Ga6Mn2P (space group P-42_1m) by r2SCAN meta-GGA (remark: the magnetic order is undecided) → magnetic moment 0.00 μB per formula unit
LiCrBr4 (space group P2/m) by PBEsol+SOC (remark: other calculations of this phase find no net moment) → net moment 3.00 μB/formula unit